First-principles data

When Ta3Fe7NiPt (P3m1) is calculated with r2SCAN meta-GGA, the principal component of the electric field gradient at the nickel site is -1.28 ×10²¹ V/m², the EFG asymmetry (Ni) is 0.00, the magnitude of e²qQ/h at the Ni site is 5.02 MHz and the maximum nickel nuclear quadrupole resonance (NQR) frequency is 2.51 MHz.
When Y$_{2}$Au$_{4}$Zn (C2/m) is calculated with r2SCAN meta-GGA, the principal component of the electric field gradient at the yttrium site is 5.53 ×10²¹ V/m², the EFG asymmetry (Y) is 0.09, the principal component of the electric field gradient at the zinc site is -8.07 ×10²¹ V/m², the EFG asymmetry (Zn) is 0.08, the magnitude of e²qQ/h at the Zn site is 23.8 MHz and the maximum zinc nuclear quadrupole resonance (NQR) frequency is 7.13 MHz.
When Pd2ZrSb (P63/mmc) is calculated with r2SCAN meta-GGA, the principal component of the electric field gradient at the palladium site is -4.49 ×10²¹ V/m², the EFG asymmetry (Pd) is 0.00, the magnitude of e²qQ/h at the Pd site is 71.7 MHz, the maximum palladium nuclear quadrupole resonance (NQR) frequency is 21.5 MHz, the principal component of the electric field gradient at the zirconium site is -1.89 ×10²¹ V/m² and the EFG asymmetry (Zr) is 0.00.
When Zr$_{4}$Fe$_{2}$Al$_{5}$ (P2/m) is calculated with r2SCAN meta-GGA, the principal component of the electric field gradient at the iron site is 5.20 ×10²¹ V/m² and the EFG asymmetry (Fe) is 0.36.
We ran r2SCAN meta-GGA on Y$_{3}$CoAl$_{3}$Si$_{2}$ (P-62m) and found that its principal component of the electric field gradient at the yttrium site is 1.87 ×10²¹ V/m², its EFG asymmetry (Y) is 0.92, its principal component of the electric field gradient at the cobalt site is 4.45 ×10²¹ V/m², its EFG asymmetry (Co) is 0.00, its magnitude of e²qQ/h at the Co site is 45.2 MHz and its maximum cobalt nuclear quadrupole resonance (NQR) frequency is 9.68 MHz.
When ZrNb2Te6 (C2/m) is calculated with r2SCAN+rVV10, the principal component of the electric field gradient at the zirconium site is -3.60 ×10²¹ V/m², the EFG asymmetry (Zr) is 0.39, the magnitude of e²qQ/h at the Zr site is 15.3 MHz, the maximum zirconium nuclear quadrupole resonance (NQR) frequency is 4.47 MHz, the principal component of the electric field gradient at the niobium site is 5.37 ×10²¹ V/m² and the EFG asymmetry (Nb) is 0.92.
We ran r2SCAN meta-GGA on Mg$_{6}$AgGa$_{3}$ (P2$_{1}$/m) and found that its principal component of the electric field gradient at the silver site is 2.84 ×10²¹ V/m² and its EFG asymmetry (Ag) is 0.18.
When NaLaNiWO$_{6}$ (P2$_{1}$/m) is calculated with r2SCAN+U, the principal component of the electric field gradient at the sodium site is -0.57 ×10²¹ V/m², the EFG asymmetry (Na) is 0.18, the magnitude of e²qQ/h at the Na site is 1.44 MHz, the maximum sodium nuclear quadrupole resonance (NQR) frequency is 0.724 MHz, the principal component of the electric field gradient at the lanthanum site is -12.0 ×10²¹ V/m² and the EFG asymmetry (La) is 0.69.
When C$_{16}$H$_{17}$NO$_{3}$S (P-1) is calculated with r2SCAN+rVV10, the principal component of the electric field gradient at the nitrogen site is -3.95 ×10²¹ V/m², the EFG asymmetry (N) is 0.57, the magnitude of e²qQ/h at the N site is 1.95 MHz, the maximum nitrogen nuclear quadrupole resonance (NQR) frequency is 1.74 MHz, the principal component of the electric field gradient at the sulfur site is -18.1 ×10²¹ V/m² and the EFG asymmetry (S) is 0.91.
When RbCdRhCl$_{6}$ (P312) is calculated with r2SCAN+rVV10, the principal component of the electric field gradient at the rhodium site is 0.67 ×10²¹ V/m², the EFG asymmetry (Rh) is 0.00, the principal component of the electric field gradient at the chlorine site is 16.9 ×10²¹ V/m², the EFG asymmetry (Cl) is 0.69, the magnitude of e²qQ/h at the Cl site is 33.4 MHz and the maximum chlorine nuclear quadrupole resonance (NQR) frequency is 17.9 MHz.
We ran r2SCAN+rVV10 on C$_{9}$H$_{9}$NO$_{4}$ (P-1) and found that its principal component of the electric field gradient at the nitrogen site is -2.79 ×10²¹ V/m², its EFG asymmetry (N) is 0.14, its magnitude of e²qQ/h at the N site is 1.38 MHz and its maximum nitrogen nuclear quadrupole resonance (NQR) frequency is 1.08 MHz.
We ran r2SCAN meta-GGA on AlGe (P-1) and found that its principal component of the electric field gradient at the aluminum site is 3.27 ×10²¹ V/m², its EFG asymmetry (Al) is 0.35, its magnitude of e²qQ/h at the Al site is 11.6 MHz, its maximum aluminum nuclear quadrupole resonance (NQR) frequency is 3.40 MHz, its principal component of the electric field gradient at the germanium site is 10.9 ×10²¹ V/m² and its EFG asymmetry (Ge) is 0.50.